Calculated properties

According to r²SCAN+rVV10 shifted to the HSE06 gap, BiSr3P in Pm-3m has a refractive index at long wavelengths of 3.41, an electronic permittivity of 11.7, a refractive index at 589 nm of 3.52, an onset of direct absorption at 1 per μm of 0.51 eV, a theoretical onset above band gap of 0.12 eV and an onset of direct absorption at 10 per μm of 1.38 eV.
At the r²SCAN+U shifted to the HSE06 gap level, V2TiScO6 in R3 shows a refractive index at long wavelengths of 2.70, an electronic permittivity of 7.31, a refractive index at 589 nm of 3.22, a birefringence at long wavelengths of 0.173, a birefringence at 589 nm of 0.812 and an onset of direct absorption at 1 per μm of 1.47 eV.